(001)-oriented Cs2 Cu1 P2 Y1 surface (P4̄m2) by r²SCAN+rVV10 => depth of the valence band maximum below the vacuum level in semilocal DFT 1.18 eV, depth of the conduction band minimum below the vacuum level in semilocal DFT -0.08 eV
Al1 Li3 N2 (Ia3̄), iron dopant on a lithium site (Fe_Li) by HSE06 hybrid DFT => E(1+/2+) - E_VBM 1.03 eV, E_CBM - E(1+/2+) 3.12 eV, E(0/1+) - E_VBM 3.02 eV, E_CBM - E(0/1+) 1.13 eV
C₆H₁₅ClN₄O₂ (P1) by r²SCAN+rVV10 => energy above the convex hull 85 meV per atom, cohesive energy 4.27 eV atom⁻¹, volumetric mass density 1.50 g cm⁻³
Ga4Al3P4As3 (R3m) by MACE-MPA-0 (machine-learned potential) => G_VRH 39.62 GPa, Young's modulus E in the Hill approximation 102.4 GPa, C11 142.3 GPa, C12 57.04 GPa, C13 47.26 GPa, C33 152.7 GPa
Tl3LaSb2Se6 (C2/m) by r²SCAN+rVV10 => energy above the convex hull 12 meV per atom, cohesive energy 3.56 eV atom⁻¹, volumetric mass density 6.92 g cm⁻³, ΔH_f (incl. SOC) -0.760 eV atom⁻¹
Ag1 Ga2 Sc2 (P4/mbm), neutral hydrogen interstitial (Hᵢ), relative to the pure elements, supercell of 30 atoms by r²SCAN+D3(BJ) => energy of formation -0.46 eV
Ge1 O4 Ti1 (P2₁/c), oxygen vacancy defect (Vac_O), 4e (0.35, 0.7, 0.66) by r²SCAN with HSE06 band edges (remark: further charges may be stable) => E(0/2+) - E_VBM 2.87 eV, E_CBM - E(0/2+) 0.35 eV
Al2SnTe (I-42d) by r²SCAN+rVV10 => % change in a per 1% change in cell volume 0.34, relative change in cell parameter c (%) for a relative volume change of 1% 0.33
C₁₈H₁₄ClF₃O₂ (P2₁) by r²SCAN+rVV10 => electron m* (∥ a) 1.5 m₀, electron effective mass along [010] 2.6 m₀
Ca4GeBr4 (C2/m) by r²SCAN+rVV10 => average Bader volume per Ca atom 14.8 Å3, average Bader volume per Ge atom 44.7 Å3, average Bader volume per Br atom 41.0 Å3
Ca3 Ir1 Zn3 (C2/m) by r2SCAN meta-GGA => mean atomic volume 23.4 Å³/atom
Sb2(SO4)3 (P21/c), Cl on O's site, site 4e at 0.09 0.55 0.24, in the growth that favours it most by r²SCAN with HSE06 band edges => defect formation energy ΔH_D,q (q = +1, E_F = E_V) -0.79 eV, defect formation energy ΔH_D,q (q = -1, E_F = E_V) 4.51 eV
Ni1 Ru8 (I4/mmm) by r2SCAN meta-GGA => calculated energy gap 0.00 eV
C2 Cr1 Cs1 O6 (R3̄) by r²SCAN+U => electron DOS mass m_de 6.7 m₀, conduction band effective density of states N_c at 300 K 4.4e+20 cm⁻³, ΔE to next CB (same spin) 0.37 eV, absolute energy difference between the majority- and minority-spin conduction band edges 0.70 eV, m_h* 6.3 m₀, DOS effective mass m*_DOS (holes) 13 m₀
beta-Ga₂O₃, nitrogen dopant on an oxygen site adjacent to a germanium dopant on a gallium site (N_O–Ge_Ga) by r2SCAN meta-GGA => E(1+/2+) - E_VBM -0.01 eV, E(0/1+) - E_VBM 1.02 eV
Cmcm FeAl6(111) on Im-3m Li(110) by r²SCAN+rVV10 => work of separation (WoS) 1.67 J/m^2, shortest interatomic distance across the interface 2.58 Å, contact potential difference Φ(FeAl₆) − Φ(Li) 1.07 eV
La3Ag2NiGa3 (P-62m) by SevenNet-l3i5 (machine-learned potential) => mean atomic volume 23.3 Å³/atom
Co1 Ni1 (P3̄m1) by r2SCAN meta-GGA (remark: metallic, and in good metals electrons carry most of the heat) => ratio of bulk modulus to shear modulus 2.10, longitudinal wave velocity 6.24 km/s, transverse elastic wave velocity v_t 3.37 km/s, Debye velocity 3.76 km/s, Θ_D 510 K, κ_ph,min 1.5 W m⁻¹ K⁻¹
In7 Pd2 Y1 (I4/mmm) by r2SCAN meta-GGA => 450 nm reflectance 63 %, 550 nm reflectance 68 %, 633 nm reflectance 68 %, 650 nm reflectance 68 %
MnPuI6 (P-31m) by r²SCAN+U+rVV10 => I quadrupolar coupling magnitude 398 MHz, highest I NQR frequency 106 MHz
Al1 Cs2 F4 H1 (P4/mmm) by r2SCAN meta-GGA => E(VB) − E(VB−1) 1.93 eV
Ba2 Mg4 Sb1 Sn3 (P4̄m2) by r2SCAN meta-GGA => G 24.4 GPa, elastic modulus (E) 61.1 GPa, transverse contraction ratio 0.25, volumetric mass density 4.79 g cm⁻³, incompressibility K 40.9 GPa, Ranganathan–Ostoja-Starzewski anisotropy index 0.13
ordered Mg₀.₅Hg₀.₅Te (P4̄m2) by r²SCAN + spin-orbit coupling => valence-band split-off energy 0.78 eV, valence-band spin-splitting energy 0.00 meV, spin-splitting parameter α of the valence band 0.23 eV Å, spin splitting Δ_CB 0.00 meV
La2 Mg1 O6 Ti1 (P2₁/c), magnesium antisite on the lanthanum site (Mg_La), defect formation energy minimized over growth conditions by r²SCAN with HSE06 band edges (remark: further charges may be stable) => defect formation energy ΔH_D,q (q = +1, E_F = E_V) 1.83 eV, defect formation energy ΔH_D,q (q = -1, E_F = E_V) 3.62 eV
tetragonal Mn₂RhSn (I4̄m2) by r2SCAN meta-GGA => B_0 125 GPa
K2 Pb1 S4 Zn2 (C2/m) by r²SCAN+rVV10 => b-axis hole effective mass 0.61 m₀, hole mass 10° off the c-axis 0.95 m₀, hole effective mass at 10° from the normal to the bc plane 6.6 m₀
Nb2 Pt9 Rh1 (P4/mmm) by r2SCAN meta-GGA => formation energy per atom -0.47 eV atom⁻¹
Gd1 Li1 P2 S6 (P1̄) by r2SCAN meta-GGA => energy above the convex hull 0.0 meV per atom, cohesive energy 4.07 eV atom⁻¹, volumetric mass density 3.10 g cm⁻³
Ga1 Sn3 Zr5 (P6₃/mcm), neutral gallium vacancy defect (Vac_Ga), Ga-rich conditions by r2SCAN meta-GGA => energy of formation 1.68 eV
anatase HfO2 (I41/amd), at 600 K by r2SCAN meta-GGA => lattice thermal conductivity along the a axis 9.0 W m⁻¹ K⁻¹, κ_L,b 9.0 W m⁻¹ K⁻¹, κ_ph ∥ c 4.0 W m⁻¹ K⁻¹
Bi1 P2 Te3 Y6 (C2/m) by r²SCAN+rVV10 => mean atomic volume 27.2 Å³/atom
MgHf3Ru4 (P4/mmm) by r2SCAN meta-GGA => number of electrons in occupied 5d states per Hf atom 2.9, centre of gravity of the occupied Hf 5d states with respect to the Fermi energy -2.53 eV, number of electrons in occupied 4d states per Ru atom 7.5, centre of gravity of the occupied Ru 4d states with respect to the Fermi energy -2.05 eV